DFT results

| Formula | Symmetry | System | Theory | Remark | Result |
|---|---|---|---|---|---|
| C₂₂H₁₈CuN₁₀O₁₄S₄ (11̄0) surface | P1̄ | O-terminated, with a half layer of O₂N₂H₂, H, C₂O and N beneath | r²SCAN+rVV10 | - | surface energy per unit area 0.13 J m⁻² |
| dysprosium nickel aluminum sulfide Dy₃NiAlS₇ | P6₃ | temperature: 300 K | r²SCAN | - | third-order anharmonic force in classically sampled thermal configurations as a percent of the harmonic force 18; percentage share of four-phonon interactions in the scattering of heat-conducting phonons 6; 100 × κC/(κP + κC) 11 |
| SrLaAuSeS₂ | Cmcm | - | HSE | - | calculated direct band gap 2.43 eV; calculated Eg^SOC 2.38 eV; calculated smallest same-k valence-to-conduction gap with SOC 2.38 eV |
| VMoSi | Ima2 | - | r²SCAN | - | density 7.025 g cm⁻³; average nearest-neighbor distance 2.482 angstrom; unit-cell parameter a 4.889 angstrom; lattice parameter b 5.819 angstrom; c 5.815 angstrom; V-site bond length averaged over the 15 nearest neighbours 2.867 angstrom |
| MgInGaO4 | R3m | - | r²SCAN | - | G-modulus 67 GPa; Young's modulus 177 GPa |
| amorphous Ti₀.₆Ta₀.₂₁Nb₀.₁₉O₂.₂ | - | - | r²SCAN+rVV10 | a learned potential made the glass | harmonic phonon specific heat at 500 K 0.587 J g⁻¹ K⁻¹; harmonic phonon specific heat at 600 K 0.609 J g⁻¹ K⁻¹ |
| nickel copper hydride Ni₂Cu₂H₃ | Cmmm | (110) slab, spin-restricted | r²SCAN | - | surface energy per unit area 0.91 J m⁻² |
| CaTi5O11 | Pnma | - | r²SCAN | - | hole effective mass along c 2.2 m0 |